DFT results

compound, symmetry, functional, result
RuW3CN3, Amm2, MACE-MPA-0 (machine-learned potential), cell volume (Z = 2) 158.4 Å³; volume per atom 9.900 Å³
hexagonal Sb2Te, P-3m1, vdW-DF-cx, cell volume (Z = 3) 279.5 Å³
TaSi3C4, P3m1, DFT (PBE), cell volume 182.9 Å³; number of formula units Z 2
Bi2Te2S, R3m, rev-vdW-DF2, cell volume (hexagonal axes) 484.0 Å³; number of formula units Z 3; volume per atom 32.27 Å³
Pt5Li4, I4/mmm, DFT (PBEsol), cell volume 254.7 Å³; number of formula units Z 2
Ag2GeTe2S, Cmc21, HSE06+D3, cell volume 637.0 Å³; number of formula units Z 4; volume per atom 26.54 Å³
HfTi3Ir4, Imm2, DFT (r2SCAN), cell volume 248.0 Å³; number of formula units Z 2
fcc Ru, -, MACE-MPA-0 (machine-learned potential), cell volume (4 atoms) 56.14 Å³
WCo2Ni, P4/mmm, DFT (r2SCAN), cell volume 45.61 Å³; number of formula units Z 1
Cu5TeS4, P-3m1, HSE06+D3, cell volume 353.2 Å³; number of formula units Z 2
Li2ZnSiO4, C2/m, DFT (r2SCAN), cell volume 133.3 Å³; number of formula units Z 2; volume per atom 8.328 Å³
Ga4NPAs2, I-42m, DFT (PBEsol), cell volume 599.7 Å³; number of atoms in the cell 32
Cu5Au2Zn4, C2/m, DFT (r2SCAN), cell volume (Z = 2) 294.4 Å³
Zr4MnPdP2, Pm, PET-OMat-S (machine-learned potential), cell volume (8 atoms) 141.2 Å³
Sc2Zr6AsP3, Amm2, DFT (PBEsol), cell volume (24 atoms) 438.6 Å³
Ni4Cu5Ru3, P3m1, DFT (PBEsol), cell volume (Z = 1) 141.0 Å³
TaWC2, Pmm2, MACE-MPA-0 (machine-learned potential), cell volume (4 atoms) 43.30 Å³; volume per atom 10.82 Å³
Cu2CdSiTeSe3, Cm, r2SCAN+rVV10, cell volume 374.4 Å³; number of formula units Z 2; volume per atom 23.40 Å³
HgCd4Se5, R3m, AM05, cell volume (hexagonal axes) 878.3 Å³; number of formula units Z 3; volume per atom 29.28 Å³
C15 ScCo2, -, PET-OMat-S (machine-learned potential), cell volume (24 atoms) 326.7 Å³; volume per atom 13.61 Å³
La5Mo2O12, C2, r2SCAN+U, cell volume (38 atoms) 590.1 Å³; volume per atom 15.53 Å³
La2Ru5B4, Fmmm, DFT (r2SCAN), cell volume 632.3 Å³; number of atoms in the cell 44
TaNCl2, C2/m, r2SCAN+rVV10, cell volume 333.6 Å³; number of atoms in the cell 16
CsTl2AgCl4, Cmcm, r2SCAN+rVV10, cell volume (Z = 4) 1034 Å³
SrTaIr, P4/nmm, DFT (r2SCAN), cell volume (Z = 2) 154.0 Å³
HfTiF6, Fm-3m, DFT (r2SCAN), cell volume 544.4 Å³; number of atoms in the cell 32
Na2LiCoH6, Fm-3m, DFT (PBEsol), cell volume (40 atoms) 339.3 Å³
BaCaIn2Al2Te8, P422, DFT (r2SCAN), cell volume (14 atoms) 503.2 Å³
NiAsTe, P213, DFT (r2SCAN), cell volume 224.8 Å³; number of formula units Z 4
HgZn3SeTe3, Pmm2, Stillinger-Weber (force field), cell volume 224.7 Å³; number of formula units Z 1; volume per atom 28.08 Å³
Cs3PS3, R3m, MS0, "cell volume (hexagonal axes, Z = 3) 747.4 Å³; volume per atom 35.59 Å³"
IrGa3, P42/mnm, SCAN, cell volume 273.3 Å³; number of formula units Z 4